DFT results

HSE06+SOC predicts that electrons in orthorhombic ordered MgTe$_{0.75}$S$_{0.25}$ (Pmm2, #25) has a maximum S²σ/τ at 300 K of 2.0 ×10¹⁰ W/(m K² s), a maximum S²σ/τ at 600 K of 6.0 ×10¹⁰ W/(m K² s) and a maximum S²σ/τ at 900 K of 13 ×10¹⁰ W/(m K² s).

HSE06+SOC predicts that electrons in cubic PbTe$_{2}$ (Pa$\bar{3}$, #205) has a maximum S²σ/τ at 300 K of 22 ×10¹⁰ W/(m K² s), a maximum S²σ/τ at 600 K of 35 ×10¹⁰ W/(m K² s) and a maximum S²σ/τ at 900 K of 40 ×10¹⁰ W/(m K² s).

HSE06+SOC gives holes in hexagonal GeNb$_{3}$S$_{6}$ (P6$_{3}$/mcm, #193) a maximum S²σ/τ at 300 K of 1.5 ×10¹⁰ W/(m K² s), a maximum S²σ/τ at 600 K of 5.8 ×10¹⁰ W/(m K² s) and a maximum S²σ/τ at 900 K of 12 ×10¹⁰ W/(m K² s).

r2SCAN+SOC gives electrons in monoclinic Zr$_{2}$O(AsO$_{4}$)$_{2}$ (C2/m, #12) a maximum S²σ/τ at 300 K of 17 ×10¹⁰ W/(m K² s), a maximum S²σ/τ at 600 K of 26 ×10¹⁰ W/(m K² s) and a maximum S²σ/τ at 900 K of 27 ×10¹⁰ W/(m K² s).

r2SCAN+SOC gives holes in BaMg2Sb2 (P-3m1) (remark: The undoped crystal's own electrons and holes change the coefficient by 10 μV/K or more up to 10¹⁸ per cm³ at 900 K, and the second set's often at heavier doping and lower temperature too. Those values hang on the gap, and on giving electrons and holes the same relaxation time. r2SCAN usually makes a gap too narrow. HSE06 gives these bands a gap of 1.14 eV) a maximum S²σ/τ at 300 K of 5.4 ×10¹⁰ W/(m K² s), a maximum S²σ/τ at 600 K of 16 ×10¹⁰ W/(m K² s) and a maximum S²σ/τ at 900 K of 32 ×10¹⁰ W/(m K² s).

HSE06+SOC predicts that holes in orthorhombic Ga$_{2}$Al$_{2}$As$_{2}$O$_{9}$ (Pbam, #55) has a maximum S²σ/τ at 300 K of 22 ×10¹⁰ W/(m K² s), a maximum S²σ/τ at 600 K of 31 ×10¹⁰ W/(m K² s) and a maximum S²σ/τ at 900 K of 32 ×10¹⁰ W/(m K² s).

HSE06+SOC gives holes in orthorhombic MgSnN$_{2}$ a maximum PF/τ at 300 K with a Seebeck coefficient of at least 100 μV/K in magnitude of 9.0 ×10¹⁰ W/(m K² s).

HSE06+SOC gives holes in Ba2SnOF6 (Cc) (remark: The holes are so heavy that they may hop rather than move in bands, which the calculation assumes) a maximum S²σ/τ at 300 K of 6.6 ×10¹⁰ W/(m K² s), a maximum S²σ/τ at 600 K of 6.6 ×10¹⁰ W/(m K² s) and a maximum S²σ/τ at 900 K of 5.9 ×10¹⁰ W/(m K² s).

r2SCAN+SOC gives electrons in rhombohedral KIn$_{3}$Cr$_{2}$O$_{8}$(OH)$_{6}$ (R$\bar{3}$m, #166) (remark: The electrons are so heavy that they may hop rather than move in bands, which the calculation assumes) a maximum S²σ/τ at 300 K of 11 ×10¹⁰ W/(m K² s), a maximum S²σ/τ at 600 K of 11 ×10¹⁰ W/(m K² s) and a maximum S²σ/τ at 900 K of 9.1 ×10¹⁰ W/(m K² s).

HSE06+SOC predicts that electrons in monoclinic Ba$_{3}$In$_{2}$P$_{4}$ (C2/c, #15) has a maximum S²σ/τ at 300 K of 17 ×10¹⁰ W/(m K² s), a maximum S²σ/τ at 600 K of 33 ×10¹⁰ W/(m K² s) and a maximum S²σ/τ at 900 K of 41 ×10¹⁰ W/(m K² s).

r2SCAN+SOC predicts that holes in monoclinic Sb$_{2}$SeS$_{2}$ (C2/m, #12) (remark: The undoped crystal's own electrons and holes change the coefficient by 10 μV/K or more up to 10¹⁸ per cm³ at 900 K, and the second set's often at heavier doping and lower temperature too. Those values hang on the gap, and on giving electrons and holes the same relaxation time. r2SCAN usually makes a gap too narrow. HSE06 gives these bands a gap of 1.36 eV) has a maximum PF/τ at 300 K with a Seebeck coefficient of at least 100 μV/K in magnitude of 8.5 ×10¹⁰ W/(m K² s).

r2SCAN+SOC gives holes in SrBi6O4(PO4)4 (P-1) (remark: The holes are so heavy that they may hop rather than move in bands, which the calculation assumes) a maximum S²σ/τ at 300 K of 8.4 ×10¹⁰ W/(m K² s), a maximum S²σ/τ at 600 K of 9.9 ×10¹⁰ W/(m K² s) and a maximum S²σ/τ at 900 K of 11 ×10¹⁰ W/(m K² s).

r2SCAN+SOC gives electrons in chalcopyrite LiInSe2 (I-42d) a maximum S²σ/τ at 300 K of 2.0 ×10¹⁰ W/(m K² s), a maximum S²σ/τ at 600 K of 5.3 ×10¹⁰ W/(m K² s) and a maximum S²σ/τ at 900 K of 9.2 ×10¹⁰ W/(m K² s).

r2SCAN+SOC gives holes in P-AuBr a maximum S²σ/τ at 300 K of 25 ×10¹⁰ W/(m K² s), a maximum S²σ/τ at 600 K of 52 ×10¹⁰ W/(m K² s) and a maximum S²σ/τ at 900 K of 75 ×10¹⁰ W/(m K² s).

r2SCAN+SOC gives electrons in trigonal MgBe$_{2}$As$_{2}$ (P$\bar{3}$m1, #164) (remark: The undoped crystal's own electrons and holes change the coefficient by 10 μV/K or more up to 10¹⁸ per cm³ at 900 K, and the second set's often at heavier doping and lower temperature too. Those values hang on the gap, and on giving electrons and holes the same relaxation time. r2SCAN usually makes a gap too narrow. HSE06 gives these bands a gap of 0.84 eV) a maximum S²σ/τ at 300 K of 4.8 ×10¹⁰ W/(m K² s), a maximum S²σ/τ at 600 K of 14 ×10¹⁰ W/(m K² s) and a maximum S²σ/τ at 900 K of 37 ×10¹⁰ W/(m K² s).

HSE06+SOC gives holes in orthorhombic TeF$_{4}$ (P2$_{1}$2$_{1}$2$_{1}$, #19) a maximum S²σ/τ at 300 K of 13 ×10¹⁰ W/(m K² s), a maximum S²σ/τ at 600 K of 28 ×10¹⁰ W/(m K² s) and a maximum S²σ/τ at 900 K of 39 ×10¹⁰ W/(m K² s).

r2SCAN+SOC gives electrons in tetragonal Ba$_{2}$MgF$_{6}$ (I4/mmm, #139) a maximum S²σ/τ at 300 K of 3.5 ×10¹⁰ W/(m K² s) and a maximum S²σ/τ at 900 K of 21 ×10¹⁰ W/(m K² s).

r2SCAN+SOC gives electrons in α-PbO$_{2}$ (Pbcn, #60) (remark: The undoped crystal's own electrons and holes change the coefficient by 10 μV/K or more up to 10¹⁹ per cm³ at 300 K, up to 10¹⁹ at 600 K and up to 10²⁰ at 900 K, and the second set's often at heavier doping and lower temperature too. Those values hang on the overlap, and on giving electrons and holes the same relaxation time. r2SCAN can close a real gap) a maximum S²σ/τ at 300 K of 1.7 ×10¹⁰ W/(m K² s), a maximum S²σ/τ at 600 K of 3.7 ×10¹⁰ W/(m K² s) and a maximum S²σ/τ at 900 K of 6.4 ×10¹⁰ W/(m K² s).

r2SCAN+SOC predicts that electrons in cubic Ag$_{3}$Sn$_{2}$Ge$_{3}$P$_{6}$ (I$\bar{4}$3m, #217) (remark: The undoped crystal's own electrons and holes change the coefficient by 10 μV/K or more up to 10¹⁸ per cm³ at 300 K, up to 10¹⁹ at 600 K and up to 10²⁰ at 900 K, and the second set's often at heavier doping and lower temperature too. Those values hang on the gap, and on giving electrons and holes the same relaxation time. r2SCAN usually makes a gap too narrow. HSE06 gives these bands a gap of 0.49 eV) has a maximum S²σ/τ at 300 K of 10 ×10¹⁰ W/(m K² s), a maximum S²σ/τ at 600 K of 27 ×10¹⁰ W/(m K² s) and a maximum S²σ/τ at 900 K of 43 ×10¹⁰ W/(m K² s).

r2SCAN+SOC gives holes in cubic Ba$_{2}$NdNbO$_{6}$ (Fm$\bar{3}$m, #225) a maximum S²σ/τ at 300 K of 36 ×10¹⁰ W/(m K² s), a maximum S²σ/τ at 600 K of 72 ×10¹⁰ W/(m K² s) and a maximum S²σ/τ at 900 K of 94 ×10¹⁰ W/(m K² s).

r2SCAN+SOC predicts that holes in antiperovskite Dy$_{3}$AlC (remark: The undoped crystal's own electrons and holes change the coefficient by 10 μV/K or more up to 10²⁰ per cm³ at 300 K, up to 10²¹ at 600 K and up to 10²¹ at 900 K, and the second set's often at heavier doping and lower temperature too. Those values, of which some even have their sign reversed, hang on the overlap, and on giving electrons and holes the same relaxation time. r2SCAN can close a real gap. In the DFT code and without spin-orbit coupling, HSE06 gives these bands no gap) has a maximum S²σ/τ at 300 K of 9.5 ×10¹⁰ W/(m K² s), a maximum S²σ/τ at 600 K of 26 ×10¹⁰ W/(m K² s) and a maximum S²σ/τ at 900 K of 26 ×10¹⁰ W/(m K² s).

r2SCAN+SOC gives electrons in SrAg2O4 (I41/a) (remark: The undoped crystal's own electrons and holes change the coefficient by 10 μV/K or more up to 10¹⁸ per cm³ at 900 K, and the second set's often at heavier doping and lower temperature too. Those values hang on the gap, and on giving electrons and holes the same relaxation time. r2SCAN usually makes a gap too narrow. HSE06 gives these bands a gap of 2.47 eV) a maximum S²σ/τ at 300 K of 8.4 ×10¹⁰ W/(m K² s), a maximum S²σ/τ at 600 K of 16 ×10¹⁰ W/(m K² s) and a maximum S²σ/τ at 900 K of 19 ×10¹⁰ W/(m K² s).

HSE06+SOC predicts that electrons in monoclinic Pb$_{4}$TiO$_{6}$ (Cc, #9) has a maximum S²σ/τ at 300 K of 8.4 ×10¹⁰ W/(m K² s) and a maximum S²σ/τ at 600 K of 15 ×10¹⁰ W/(m K² s).

r2SCAN+SOC predicts that electrons in monoclinic Y$_{2}$WO$_{6}$ (P2/c, #13) (remark: The electrons are so heavy that they may hop rather than move in bands, which the calculation assumes) has a maximum S²σ/τ at 300 K of 8.3 ×10¹⁰ W/(m K² s).

HSE06+SOC gives holes in zinc-blende InSb (F$\bar{4}$3m, #216) a maximum S²σ/τ at 300 K of 4.0 ×10¹⁰ W/(m K² s), a maximum S²σ/τ at 600 K of 13 ×10¹⁰ W/(m K² s) and a maximum S²σ/τ at 900 K of 29 ×10¹⁰ W/(m K² s).

r2SCAN+SOC gives electrons in tetragonal BeSnSb$_{2}$ (I$\bar{4}$2d, #122) (remark: The undoped crystal's own electrons and holes change the coefficient by 10 μV/K or more up to 10¹⁹ per cm³ at 300 K, up to 10¹⁹ at 600 K and up to 10²⁰ at 900 K, and the second set's often at heavier doping and lower temperature too. Those values, of which some even have their sign reversed, hang on the gap, and on giving electrons and holes the same relaxation time. r2SCAN usually makes a gap too narrow. HSE06 gives these bands a gap of 0.37 eV) a maximum S²σ/τ at 300 K of 6.5 ×10¹⁰ W/(m K² s), a maximum S²σ/τ at 600 K of 26 ×10¹⁰ W/(m K² s) and a maximum S²σ/τ at 900 K of 54 ×10¹⁰ W/(m K² s).

r2SCAN+SOC gives electrons in tetragonal Cs$_{3}$Mg$_{2}$Cl$_{7}$ (I4/mmm, #139) a maximum S²σ/τ at 300 K of 2.8 ×10¹⁰ W/(m K² s), a maximum S²σ/τ at 600 K of 7.2 ×10¹⁰ W/(m K² s) and a maximum S²σ/τ at 900 K of 11 ×10¹⁰ W/(m K² s).

HSE06+SOC gives holes in orthorhombic ZrPdSi (Pnma, #62) a maximum S²σ/τ at 300 K of 9.4 ×10¹⁰ W/(m K² s), a maximum S²σ/τ at 600 K of 18 ×10¹⁰ W/(m K² s) and a maximum S²σ/τ at 900 K of 18 ×10¹⁰ W/(m K² s).

r2SCAN+SOC gives holes in triclinic C$_{4}$H$_{5}$ON$_{2}$I (P$\bar{1}$, #2) a maximum S²σ/τ at 300 K of 7.7 ×10¹⁰ W/(m K² s), a maximum S²σ/τ at 600 K of 14 ×10¹⁰ W/(m K² s) and a maximum S²σ/τ at 900 K of 16 ×10¹⁰ W/(m K² s).

HSE06+SOC predicts that holes in trirutile Li$_{2}$GeF$_{6}$ has a maximum S²σ/τ at 300 K of 6.2 ×10¹⁰ W/(m K² s), a maximum S²σ/τ at 600 K of 14 ×10¹⁰ W/(m K² s) and a maximum S²σ/τ at 900 K of 17 ×10¹⁰ W/(m K² s).

HSE06+SOC predicts that holes in orthorhombic BaLa$_{2}$Ti$_{3}$O$_{10}$ (Cmcm, #63) has a maximum S²σ/τ at 300 K of 14 ×10¹⁰ W/(m K² s), a maximum S²σ/τ at 600 K of 24 ×10¹⁰ W/(m K² s) and a maximum S²σ/τ at 900 K of 29 ×10¹⁰ W/(m K² s).

r2SCAN+SOC gives electrons in rhombohedral MgGa$_{2}$TiO$_{6}$ (R3, #146) a maximum S²σ/τ at 300 K of 23 ×10¹⁰ W/(m K² s), a maximum S²σ/τ at 600 K of 25 ×10¹⁰ W/(m K² s) and a maximum S²σ/τ at 900 K of 22 ×10¹⁰ W/(m K² s).